- Y3Ni6Sn5 (Immm): r2SCAN mean net atomic charge of Y from Bader analysis 1.65 e, mean net atomic charge of Ni from Bader analysis -0.53 e, mean net atomic charge of Sn from Bader analysis -0.35 e
- Ca<sub>6</sub>CuGa<sub>5</sub> (Cmmm): r2SCAN number of 3d electrons per copper atom in filled states 9.9, centroid of the occupied Cu 3d PDOS (E<sub>F</sub> = 0) -2.59 eV, number of 4s electrons per gallium atom in filled states 1.6, centroid of the occupied Ga 4s PDOS (E<sub>F</sub> = 0) -5.84 eV, number of 4p electrons per gallium atom in filled states 2.8, centroid of the occupied Ga 4p PDOS (E<sub>F</sub> = 0) -1.45 eV
- ZrTi2Sn (Cmcm): r2SCAN 11 component of the elastic stiffness tensor in Voigt notation 152 GPa, 12 component of the elastic stiffness tensor in Voigt notation 83.3 GPa, 13 component of the elastic stiffness tensor in Voigt notation 103 GPa, 22 component of the elastic stiffness tensor in Voigt notation 205 GPa, 23 component of the elastic stiffness tensor in Voigt notation 74.6 GPa, 33 component of the elastic stiffness tensor in Voigt notation 150 GPa
- SrCaLaBiO<sub>6</sub> (Pc): r2SCAN maximum thickness-shear-mode (TSM) coupling coefficient k² 0.4 %, maximum e<sub>31</sub>,f 0.30 C m⁻², largest energy harvesting figure of merit e<sub>31</sub>,f²/ε 0.48 GPa
- Sr<sub>2</sub>Sb<sub>2</sub>O<sub>2</sub>S<sub>3</sub> (C2/m), mobile holes (h⁺): r2SCAN+SOC largest ratio of power factor to scattering time at 300 K with a thermopower of at least 100 μV/K in magnitude 5.8 ×10¹⁰ W/(m K² s), largest ratio of power factor to scattering time at 600 K with a thermopower of at least 100 μV/K in magnitude 28 ×10¹⁰ W/(m K² s)
- Zr2CoIrAs2 (Pm): r2SCAN number of 4s electrons per arsenic atom in filled states 1.6, normalized first moment of the occupied As 4s projected density of states about the VBM -11.63 eV, number of 4p electrons per arsenic atom in filled states 3.7, normalized first moment of the occupied As 4p projected density of states about the VBM -3.82 eV
- C13H12ClNO2 (P-1): r2SCAN+rVV10 conduction-band effective mass at 6° from the a axis 3.6 m0, electron effective mass at 9° from the normal to the ac plane 7.7 m0
- BaMgO<sub>2</sub> (Cmcm), magnesium self-interstitial (Mg<sub>i</sub>): r2SCAN with HSE06 band edges (remark: further charges may be stable) (+2/+1) charge transition level above the VBM 4.31 eV, (+2/+1) charge transition level below the CBM 0.38 eV, (+1/0) charge transition level above the VBM 4.61 eV
- FePd<sub>4</sub>Pt<sub>3</sub> (Pmmn): r2SCAN+SOC net spin magnetization 0.54 T
- monoclinic ZrO<sub>2</sub>, scandium-for-zirconium substitution (Sc<sub>Zr</sub>), under the most favorable growth conditions for the defect: r2SCAN with HSE06 band edges E<sub>form</sub> at the VBM (q = -1) 2.57 eV
- ScH<sub>3</sub> (Fm-3m): HSE06+SOC S (undoped, τ ∝ 1/DOS, 300 K) 46 μV K⁻¹, S (undoped, τ ∝ 1/DOS, 600 K) 109 μV K⁻¹, S (undoped, τ ∝ 1/DOS, 900 K) 116 μV K⁻¹
- Ti<sub>5</sub>Ir<sub>6</sub>In (Cmmm): r2SCAN total DOS at the Fermi energy calculated with SOC 0.57 per eV per atom
- NaCuHfS<sub>3</sub> (Cmcm): r2SCAN shifted to the HSE06 gap theoretical optical absorption onset relative to E<sub>g</sub> 0.08 eV, lowest photon energy with direct absorption coefficient α<sub>dir</sub> ≥ 10 μm⁻¹ 2.94 eV, direct absorption coefficient at 589 nm 2.1 per μm, η<sub>max</sub> of an ideal 0.5 μm thick solar cell (direct transitions only) 26.4 %
- Cd<sub>2</sub>Pb<sub>2</sub>BiAs<sub>3</sub> (C2): r2SCAN softest optical mode frequency at q = 0 (negative if unstable) 29.72 1/cm
- NbCoP (Pnma): r2SCAN relative change in magnetic moment per unit volumetric strain, (dM/M)/(dV/V) 2.14, bulk modulus −V(∂P/∂V) 246 GPa
- MnAlSn (I4mm): LDA (remark: without LO-TO splitting) top zone-centre optical mode 372 1/cm
- RhAu<sub>2</sub>Zn<sub>5</sub> (I4/mmm): r2SCAN reflectivity at 450 nm 49 %, reflectivity at 550 nm 56 %, reflectivity at 633 nm 63 %, reflectivity at 650 nm 65 %
- film of monoclinic Ga<sub>2</sub>Se<sub>3</sub> (010) on orthorhombic perovskite BaTiO<sub>3</sub> (010): r2SCAN+rVV10 ideal work of separation (W<sub>sep</sub>) 1.03 J/m^2, closest atomic contact across the interface 2.01 Å, interface dipole 1.35 eV
- K<sub>4</sub>Ba<sub>2</sub>SnP<sub>4</sub> (Cc): HSE06 theoretical direct band gap 1.49 eV, theoretical E<sub>g</sub> (with SOC) 1.48 eV, theoretical min. direct gap (incl. SOC) 1.48 eV
- TiCoPt6 (P4/mmm): r2SCAN total DOS at the Fermi energy calculated with SOC 0.74 per eV per atom, cohesion energy calculated with SO coupling 5.54 eV/atom
- SrMg<sub>2</sub>Bi<sub>2</sub> (I4/mmm): r2SCAN+rVV10 V/N 30.6 Å^3/atom
- HfV<sub>2</sub>MoO<sub>6</sub> (R3): r2SCAN+U shear modulus G 68.3 GPa, Young's modulus 183 GPa, Poisson coefficient 0.34, crystal density 6.88 g/cc, bulk modulus −V(∂P/∂V) 194 GPa, A<sub>U</sub> 0.36
- Ba<sub>2</sub>HgS<sub>5</sub> (Pnma): r2SCAN and r2SCAN+rVV10 electronic dielectric constant 4.99, phonon contribution to the static permittivity 3.89, optical index n 2.23, double refraction 0.124, below-bandgap Fresnel reflectance 0.145, electronic polarizability volume 29.8 Å³ per formula unit
- KTlHgSnTe<sub>4</sub> (I222): r2SCAN+rVV10 energy above the hull (EAH) 0.0 meV atom⁻¹, E<sub>coh</sub> per atom 2.69 eV/atom, crystal density 6.78 g/cc, spin-orbit-corrected formation energy per atom -0.483 eV/atom